amorphous Si83La12Ti5 oxide was studied in r2SCAN (remark: a learned potential made the glass), where its zero-frequency dielectric constant equals 6.19.
Within r2SCAN, amorphous Hf52Al24Zr24 oxide (remark: a learned potential made the glass) is found to have a zero-frequency dielectric constant of 18.145.
Within r2SCAN, InZnHfSnOx glass (In:Zn:Hf:Sn = 70:13:10:7) (remark: a learned potential made the glass) is found to have a zero-frequency dielectric constant of 16.655.
Sn-In-Ga-O glass (cation ratio Sn:In:Ga = 67:22:11) was studied in r2SCAN (remark: a learned potential made the glass), where its zero-frequency dielectric constant equals 15.592.
ZrHfBaOx glass (Zr:Hf:Ba = 63:25:12) was studied in r2SCAN (remark: a learned potential made the glass), where its zero-frequency dielectric constant equals 21.097.
amorphous Ge81W14Ga5 oxide was studied in r2SCAN (remark: a learned potential made the glass), where its zero-frequency dielectric constant equals 6.643.
SiC glass (atomic ratio Si:C = 44:56, mass density 2.299 g cm⁻³) was studied in r2SCAN (remark: a learned potential made the glass), where its zero-frequency dielectric constant equals 11.399.
Within r2SCAN, LaSiOx glass (La:Si = 65:35) (remark: a learned potential made the glass) is found to have a zero-frequency dielectric constant of 16.420.
AlZrHfOx glass (Al:Zr:Hf = 62:24:14) was studied in r2SCAN (remark: a learned potential made the glass), where its zero-frequency dielectric constant equals 14.754.
Within r2SCAN, amorphous Al62Ta23Mg15 oxide (remark: a learned potential made the glass) is found to have a zero-frequency dielectric constant of 11.413.
SiAlBPOx glass (Si:Al:B:P = 57:18:18:7) was studied in r2SCAN (remark: a learned potential made the glass), where its zero-frequency dielectric constant equals 3.971.
HfAlZrYOx glass (Hf:Al:Zr:Y = 60:15:13:12) was studied in r2SCAN (remark: a learned potential made the glass), where its zero-frequency dielectric constant equals 20.081.